DFT results

TiCo4Al3 [I4/mmm], P = 9 GPa
functional: r2SCAN
density of states within about 0.2 eV of the Fermi level: 0.461 states/eV per atom
spin polarisation near the Fermi level: 72.48 %
largest spin moment on one atom: 0.480 μB

LaZrPd6 [P4/mmm]
functional: AM05
density of states within about 0.2 eV of the Fermi level: 0.184 states/eV per atom

TaNi [P4/nmm], on the lattice of TaPd
functional: HSE06
density of states within about 0.2 eV of the Fermi level: 0.445 states/eV per atom
mean Fermi velocity: 4.944 10⁵ m/s

TiTa2W3 [Cmm2]
functional: optPBE-vdW
density of states within about 0.2 eV of the Fermi level: 1.020 states/eV per atom

ZrTiNb2N4 [Pmm2]
functional: WC
density of states within about 0.2 eV of the Fermi level: 0.373 states/eV per atom

YPt2GaGe [P4/nmm], (100) surface, 6.2 Å film
functional: PBEsol
density of states within about 0.2 eV of the Fermi level: 0.602 states/eV per atom

NbAl [P63/mmc]
functional: MS-B86bl
density of states within about 0.2 eV of the Fermi level: 0.628 states/eV per atom
mean Fermi velocity: 5.014 10⁵ m/s

IrCo2PdGa4 [R-3m]
functional: GAM
density of states within about 0.2 eV of the Fermi level: 0.337 states/eV per atom
spin polarisation near the Fermi level: -0.50 %
largest spin moment on one atom: 0.953 μB

HfIrGa [F-43m]
functional: vdW-DF2
density of states within about 0.2 eV of the Fermi level: 1.726 states/eV per atom
mean Fermi velocity: 2.082 10⁵ m/s

(10-10)-oriented YNi4Ga2Al surface [R-3m], t_film = 5.8 Å
functional: r2SCAN
remark: doubtful
density of states within about 0.2 eV of the Fermi level: 0.701 states/eV per atom

(11-20)-oriented YScSe2 surface [R3m], t_film = 7.6 Å
functional: PBEsol
density of states within about 0.2 eV of the Fermi level: 0.627 states/eV per atom